Computed values

DFT (r2SCAN) gives SnPSe (Immm) a unit cell volume of 343.2 Å³, a number of atoms in the cell of 12 and a volume per atom of 28.60 Å³.